Calculated properties

## Ga5P2As2Sb (R3m), -0.5% biaxial strain in the (10-10) plane
r²SCAN results
strain normal to the (10-10) plane: 0.276 %

## Cs3K2AgSb2 (R-3m), -2.4% biaxial strain in the (10-10) plane
HSE results
strain normal to the (10-10) plane: 1.423 %